Calculated properties

With r²SCAN+rVV10, we obtain for HfS2 in R-3m a cell volume V (hexagonal axes, 18 atoms) of 405.2 Å³.
With PET-MAD-S 1.6 (machine-learned potential), we obtain for SnSi$_2$ in P3m1 a cell volume V of 297.5 Å³ and a number of formula units Z of 4.
With optB88-vdW, we obtain for Ta$_2$NbSi in Ama2 a cell volume V of 269.3 Å³ and a number of formula units Z of 4.
Calculations on ZnZr$_4$N$_3$ in P6$_3$/mmc with r2SCAN yield a cell volume V of 226.1 Å³, a number of atoms in the cell of 16 and a volume per atom of 14.13 Å³.
Calculations on BaCa$_3$Zn$_2$ in P4mm with HSE06 yield a cell volume V of 204.8 Å³ and a number of atoms in the cell of 6.
With PET-OMat-S (machine-learned potential), we obtain for LiRu3Si2 in P6/mmm a cell volume V of 94.46 Å³ and a number of formula units Z of 1.
Calculations on Ta$_2$V$_3$CN$_4$ in P3m1 with PBE yield a cell volume V of 97.37 Å³ and a number of formula units Z of 1.
With r²SCAN+rVV10, we obtain for LaMg$_2$AsS$_5$ in P$\bar{1}$ a cell volume V of 373.9 Å³ and a number of formula units Z of 2.
Calculations on L12 TaRh$_3$ with r²SCAN+SOC yield a cell volume V of 57.67 Å³, a number of atoms in the cell of 4 and a volume per atom of 14.42 Å³.
With SevenNet-0 (machine-learned potential), we obtain for Hf2CrMn3 in R-3m a cell volume V (hexagonal axes) of 257.9 Å³, a number of atoms in the cell of 18 and a volume per atom of 14.33 Å³.
Calculations on Cu2CdGeSe3Te in Cm with r2SCAN yield a cell volume V of 390.7 Å³ and a number of atoms in the cell of 16.
Calculations on ScHfZr$_3$AlN$_2$ in P3m1 with PBEsol yield a cell volume V of 134.5 Å³ and a number of formula units Z of 1.